Calculated properties

compound & symmetry & method & remark & result \\
\hline
HfZrSe$_{4}$ & Cmmm & SCAN & - & volume of the conventional unit cell (12 atoms) 313.1 Å³ \\
Bi2Hg4TaO3F7 & Pc & r2SCAN+rVV10 & - & volume of the conventional unit cell (Z = 2) 531.4 Å³ \\
SnSiO$_{4}$ & Pmn2$_{1}$ & SevenNet-l3i5 (machine-learned potential) & - & volume of the conventional unit cell 122.3 Å³; number of formula units Z 2; volume per atom 10.19 Å³ \\
KAuSe$_{2}$O$_{8}$ & P-1 & DFT-PBEsol & - & volume of the conventional unit cell (Z = 1) 222.4 Å³ \\
B2 LuMg & Pm-3m & DFT-PBE & - & volume of the conventional unit cell 51.70 Å³; number of formula units Z 1 \\
CdRuPBi & R3m & PET-OMAD-S (machine-learned potential) & - & volume of the conventional unit cell (hexagonal axes, Z = 3) 253.1 Å³; volume per atom 21.09 Å³ \\
Al$_{2}$VCr$_{2}$N$_{5}$ & R3m & DFT-PBEsol & doubtful & volume of the conventional unit cell (hexagonal axes) 255.4 Å³; number of formula units Z 3 \\
zinc-blende SiGe & - & GFN1-xTB (tight binding) & - & volume of the conventional unit cell 185.1 Å³; number of atoms in the cell 8 \\
MnPt5Se & P4/mmm & DFT-r2SCAN & - & volume of the conventional unit cell (Z = 1) 113.7 Å³ \\
Ta2MoSi6 & C222 & DFT-PBEsol & - & volume of the conventional unit cell 252.3 Å³; number of atoms in the cell 18 \\
Tl$_{3}$Tb$_{2}$BiSe$_{6}$ & C2/m & r2SCAN+rVV10 & - & volume of the conventional unit cell 695.3 Å³; number of formula units Z 2; volume per atom 28.97 Å³ \\
Hg$_{3}$SeTe$_{2}$ & Cm & mBEEF & - & volume of the conventional unit cell 395.9 Å³; number of formula units Z 2; volume per atom 32.99 Å³ \\
Yb$_{2}$SO & P4/mmm & DFT-r2SCAN & - & volume of the conventional unit cell 70.89 Å³; number of formula units Z 1; volume per atom 17.72 Å³ \\
L12 TiNi3 & Pm-3m & SevenNet-0 (machine-learned potential) & - & volume of the conventional unit cell (Z = 1) 46.93 Å³; volume per atom 11.73 Å³ \\
Ca$_{5}$(O$_{2}$)$_{4}$Cl$_{2}$ & C2 & DFT-r2SCAN & - & volume of the conventional unit cell (30 atoms) 462.3 Å³ \\
MgAg$_{2}$GeO$_{4}$ & I-4 & MACE-MPA-0 (machine-learned potential) & - & volume of the conventional unit cell 231.8 Å³; number of atoms in the cell 16 \\